First-principles data

With the RPA on the bulk modulus (on r²SCAN's orbitals), we obtain for Pd4B (space group C2/c) a B0 (RPA) of 183 GPa.